Computed values

formula & symmetry & system & theory & remark & result \\
\hline
tetragonal KMn4Sb2As & P4/mmm, tetragonal & - & DFT (PBE) & - & density 5.12 g/cm³; energy above competing phases 111 meV/atom; cohesive energy 3.19 eV/atom; states at Fermi level 0.36 per eV per atom \\
orthorhombic YPtZn2 & Pmmn, orthorhombic & - & r2SCAN meta-GGA & - & density 9.31 g/cm³; energy above competing phases 32 meV/atom; cohesive energy 3.97 eV/atom; states at Fermi level 0.51 per eV per atom \\
Sn3H & - & sheet, with Cl for the outermost H & DFT (PBEsol) & - & work function 6.10 eV \\
tetragonal TaMoO2(PO4)2 & P4/n, tetragonal & - & r2SCAN meta-GGA & - & volume 11.7 Å³/atom \\
tetragonal ordered Sr0.5Ca0.5S & P4/mmm, tetragonal & - & DFT (PBE) & - & energy of mixing from SrS and CaS in the Fm-3m structure 29.46 meV/atom \\
orthorhombic KSrVO4 (potassium strontium vanadate) & Pnma, orthorhombic & - & r2SCAN meta-GGA & - & formation energy -2.88 eV/atom \\
orthorhombic Cu2ThSe4 & Cccm, orthorhombic & - & r²SCAN+rVV10 & - & density 7.10 g/cm³; energy above competing phases 125 meV/atom; cohesive energy 4.50 eV/atom; states at Fermi level 0.48 per eV per atom \\
orthorhombic KF·2H2O & Pmc2_1, orthorhombic & - & HSE06 hybrid DFT & - & calculated band gap 7.27 eV \\
rhombohedral ZnSiN2 (zinc silicon nitride) & R3m, rhombohedral & ε_biax = -3% in the (0001) plane & DFT (PBE) & doubtful & static dielectric constant 10.5 \\
trigonal CaZn2P2 & P-3m1, trigonal & temperature: 300 & Boltzmann equation in PET-MAD, on a structure that the potential relaxed and DFT didn't & - & share of the lattice thermal conductivity that is tunnelling between modes at 300 K by the Boltzmann equation in a learned potential 2 %; share of the heat-carrying phonons' scattering that is by four-phonon collisions at 300 K by the Boltzmann equation in a learned potential 8 %; free path beyond which half of the heat is carried at 300 K by the Boltzmann equation in a learned potential 41.1 nm \\
hexagonal Zr5Pb3O & P6_3/mcm, hexagonal & - & r2SCAN meta-GGA & - & formation energy -0.90 eV/atom \\
trigonal Y2CF2 & P-3m1, trigonal & - & DD-r²SCANH with spin-orbit coupling & - & excess of the least direct gap over the band gap by DD-r2SCANH 0.19 eV \\